HSE06 predicts that a nitrogen vacancy adjacent to interstitial hydrogen (V_N–H_i) in disilicon dinitride oxide (space group Cmc2_1) (remark: v_N–H_i can rearrange into a lower defect; shallow levels aren't counted) has a highest stable charge of 2 e and a lowest stable charge of -2 e.
HSE06 predicts that N on O's site next to Si on Zr's site in monoclinic ZrO2 (space group P21/c) (remark: the host may rearrange around N_O–Si_Zr(+7); N_O–Si_Zr(+7) may not be converged; shallow levels aren't counted) has a highest stable charge of 7 e.
HSE06 predicts that B on C's site next to Sn on C's site in C (space group Fd-3m) (remark: shallow levels aren't counted) has a highest stable charge of 1 e and a lowest stable charge of -1 e.
HSE06 predicts that Ge on Ga's site next to interstitial O in β-Ga2O3 (space group C2/m) (remark: shallow levels aren't counted) has a highest stable charge of 2 e and a lowest stable charge of -1 e.